Simulation summary

WC gives Ni₂GeSe₄ [Fd-3m] a N(E) within ~0.4 eV of EF of 0.637 states/eV per atom. HSE12s+SOC predicts that Ti3ZrBi2P2 [P-6m2] has a N(E) within ~0.4 eV of EF of 0.353 states/eV per atom. DFT (LDA) predicts that Hf₂Nb₃Mo [Cmmm] has a N(E) within ~0.4 eV of EF of 1.170 states/eV per atom. hybrid DFT (HSE06) predicts that a neutral Ga-on-Pt antisite defect (4-fold site) in Sr₂IrPt₃Ga₄ [P-4m2] (30-atom cell) has a N(E) within ~0.4 eV of EF of 0.376 states/eV per atom.